First-principles data

Formula	Symmetry	Method	Result	experimental value
Y5Si4	P2_1/c, No. 14	r2SCAN meta-GGA	convex hull distance ΔE_hull 18 meV/atom; E_coh per atom 5.19 eV atom⁻¹; density of states at the Fermi energy 0.60 per eV per atom; bare electronic specific heat coefficient γ 12.69 mJ/(mol K²); density 4.39 g/cm³	Y5Si4 (phase not stated): density = 4.51 g/cm³ (X-ray)
Ir8ScY3	R3m, No. 160	r2SCAN meta-GGA	convex hull distance ΔE_hull 14 meV/atom; E_coh per atom 6.97 eV atom⁻¹; density of states at the Fermi energy 0.54 per eV per atom; bare electronic specific heat coefficient γ 15.2 mJ/(mol K²); density 14.58 g/cm³; formation energy with SOC -0.862 eV atom⁻¹	-
Ga8Ag3	Pm-3m, No. 221	r2SCAN meta-GGA	convex hull distance ΔE_hull 90 meV/atom; E_coh per atom 2.76 eV atom⁻¹; density of states at the Fermi energy 0.32 per eV per atom; bare electronic specific heat coefficient γ 8.2 mJ/(mol K²); density 6.95 g/cm³	-
Al2Ni2Y	I4/mmm, No. 139	r2SCAN meta-GGA	convex hull distance ΔE_hull 52 meV/atom; E_coh per atom 4.71 eV atom⁻¹; density of states at the Fermi energy 0.71 per eV per atom; bare electronic specific heat coefficient γ 8.35 mJ/(mol K²); density 5.32 g/cm³	-
RbZnFe2Br8	C2/m	r²SCAN+U+rVV10	convex hull distance ΔE_hull 109 meV/atom; density of states at the Fermi energy 0.47 per eV per atom; bare electronic specific heat coefficient γ 13.2 mJ/(mol K²); density 4.01 g/cm³	-
GaCaGe	Imm2, No. 44	r2SCAN meta-GGA	convex hull distance ΔE_hull 43 meV/atom; E_coh per atom 3.51 eV atom⁻¹; density of states at the Fermi energy 0.25 per eV per atom; bare electronic specific heat coefficient γ 1.77 mJ/(mol K²); density 4.55 g/cm³	-
AlAgPdMg	F-43m, No. 216	r2SCAN meta-GGA	convex hull distance ΔE_hull 72 meV/atom; E_coh per atom 3.56 eV atom⁻¹; density of states at the Fermi energy 0.28 per eV per atom; bare electronic specific heat coefficient γ 2.64 mJ/(mol K²); density 7.00 g/cm³	-
CuNiCa2	P2_1/m, No. 11	r2SCAN meta-GGA	convex hull distance ΔE_hull 27 meV/atom; E_coh per atom 3.26 eV atom⁻¹; density of states at the Fermi energy 0.42 per eV per atom; bare electronic specific heat coefficient γ 3.96 mJ/(mol K²); density 3.74 g/cm³	-
AuRhNiTi	Pmmm, No. 47	r2SCAN meta-GGA	convex hull distance ΔE_hull 19 meV/atom; E_coh per atom 5.06 eV atom⁻¹; density of states at the Fermi energy 0.15 per eV per atom; bare electronic specific heat coefficient γ 1.44 mJ/(mol K²); density 12.07 g/cm³; formation energy with SOC -0.533 eV atom⁻¹	-
Pt4Cu3Zn	I4/mmm	r2SCAN meta-GGA	convex hull distance ΔE_hull 8 meV/atom; E_coh per atom 4.78 eV atom⁻¹; density of states at the Fermi energy 0.38 per eV per atom; bare electronic specific heat coefficient γ 7.20 mJ/(mol K²); density 15.79 g/cm³; formation energy with SOC -0.272 eV atom⁻¹	-
Y5GeSe5	C2/m, No. 12	r²SCAN+rVV10	convex hull distance ΔE_hull 0.0 meV/atom; E_coh per atom 5.59 eV atom⁻¹; density of states at the Fermi energy 0.20 per eV per atom; bare electronic specific heat coefficient γ 5.1 mJ/(mol K²); density 5.29 g/cm³	-
YScAuIn	F-43m	r2SCAN meta-GGA	convex hull distance ΔE_hull 88 meV/atom; E_coh per atom 4.17 eV atom⁻¹; density of states at the Fermi energy 0.55 per eV per atom; bare electronic specific heat coefficient γ 5.20 mJ/(mol K²); density 8.05 g/cm³; formation energy with SOC -0.687 eV atom⁻¹	-